DFT results

With r²SCAN+rVV10, we obtain for Cu3(TeO3)2Br2 (C2/m, #12) a mass density of 5.19 g/cm³. Calculations on FeB-type hafnium monosilicide with HSE06 hybrid DFT (remark: doubtful: it includes the strain energy of another functional's geometry) yield a formation energy per atom of -0.9 eV/atom. In experiments on it, the formation enthalpy is -34 kcal/mol (298 K, listed as formation energy). With mBEEF, we obtain for Ti2Cr2C3 (C2/m, #12) (remark: doubtful: the cells may be in different spin or electronic states, so their differences needn't come from the stated change) an average DOS within approximately ±0.2 eV of the Fermi level of 0.647 states/eV per atom. With r²SCAN+U, we obtain for Ra3Fe2CmO9 (P-3m1, #164) a formation energy per atom of -2.4 eV/atom. With r²SCAN + SOC, we obtain for hole-type charge carriers in C8H16Au2N8Zn (C2/m, #12) a peak τ-scaled power factor σS²/τ at 300 K of 27 ×10¹⁰ W/(m K² s), a peak τ-scaled power factor σS²/τ at 600 K of 39 ×10¹⁰ W/(m K² s) and a peak τ-scaled power factor σS²/τ at 900 K of 45 ×10¹⁰ W/(m K² s). Calculations on RbTl(H2PO4)2 (P21, #4) with r2SCAN meta-GGA yield a volume per atom of 13 A^3/atom. With r²SCAN+U, we obtain for Li4Cr3V3W2O16 (P1, #1) a mean Bader effective charge QB of Li of 0.90 e, a mean Bader effective charge QB of Cr of 1.84 e, a mean Bader effective charge QB of V of 1.93 e, a mean Bader effective charge QB of W of 2.90 e and a mean Bader effective charge QB of O of -1.29 e. With r2SCAN meta-GGA, we obtain for Sr2Cu7 (R-3m) a resistivity–mean free path product along the worst axis of 23.3 ×10⁻¹⁶ Ω m². Calculations on Ba2CaPt (Pnna, #52) with r2SCAN meta-GGA yield a density of states at the Fermi energy of 0.43 per eV per atom. With r2SCAN meta-GGA, we obtain for Th2Ni7 (R-3m, #166) a N_6d(EF) of Th in states/(eV·Th atom) of 0.39, a N_5f(EF) of Th in states/(eV·Th atom) of 0.13 and a N_3d(EF) of Ni in states/(eV·Ni atom) of 0.69. With r²SCAN+rVV10 with HSE06 band edges, we obtain for the tetragonal CuGaSe2(110)/tetragonal AlGaAs2(100) [zincblende (110)] heterojunction (remark: not checked against measurements) a valence band offset (CuGaSe2 relative to AlGaAs2) of -0.14 eV and a conduction band offset (CuGaSe2 relative to AlGaAs2) of -0.53 eV. Calculations on K2AsTe2 (Pnma, #62) with r²SCAN+rVV10 yield a calculated direct gap Eg,dir with spin-orbit coupling included of 1.24 eV.